Calculated properties

Task: estimate the r2SCAN+rVV10 result for HgTe [F-43m].
Answer: total magnetic moment 0.00 μB per formula unit